Simulation summary

| crystal | space group | system | theory | refractive index at 278 nm (for photon energies below the direct gap) | birefringence at 278 nm (if below the direct band gap) |
|---|---|---|---|---|---|
| Na2WO4 | C2/c | gap: HSE06, wavelength: 278, thickness: 500 | r2SCAN+rVV10 with independent particles and HSE06's gap, at 278 nm | 2.18 | 0.153 |